DFT results

According to linear response in r²SCAN, Y₂RuH₆ (space group Fm3̄m) has an electron-phonon coupling λ in r2SCAN of 0.52.